DFT results

crystal	space group	theory	unit-cell volume (8 atoms) [Å³]	volume per atom [Å³]
orthorhombic ordered Sn0.5Si0.5Se	No. 26	optB86b-vdW	192.0	24.00